First-principles data

DFT (r2SCAN) run on monoclinic La₈PdSn₂ (#12) finished: free-carrier plasma frequency = 2.08 eV, rms band velocity at the Fermi level = 2.44 ×10⁵ m/s, figure of merit ρ_0λ = 29.4 ×10⁻¹⁶ Ω m², ħω_p,min = 1.72 eV, largest intraband plasma frequency = 2.31 eV, resistivity scaling figure of merit ρλ for the best axis = 24.8 ×10⁻¹⁶ Ω m²
r2SCAN+U run on tetragonal Na₂SrUF₈ (#119) finished: energy above the convex hull = 14 meV per atom, density = 5.00 g cm⁻³
r2SCAN+DMFT at 600 K with a fixed double counting, paramagnetic, from the conductivity under 0.5 eV run on TmCo4B (P6/mmm) finished: DMFT plasma energy from the partial conductivity sum rule with a cutoff of 0.5 eV = 4.39 eV
r2SCAN+rVV10 run on tetragonal RbAu₄Bi₄ (#137) finished: ΔE_f = -0.1 eV atom⁻¹